Crystal, Space group, Functional, Result
InTa2Se4, P63/mmc, r2SCAN+rVV10, conventional cell volume (Z = 2) 308.4 Å³
YInS2, R3m, HISS, "conventional cell volume (hexagonal axes, 12 atoms) 311.5 Å³"